First-principles data

HSE06 run on ordered Mg0.2Zn0.8O (P3m1) finished: lattice thermal conductivity along the most conductive direction at 300 K from the Boltzmann transport equation with HSE06 = 40.85 W m⁻¹ K⁻¹
HSE06 run on SnW2O8 (P2/c) finished: lattice thermal conductivity along the most conductive direction at 300 K from the Boltzmann transport equation with HSE06 = 10.68 W m⁻¹ K⁻¹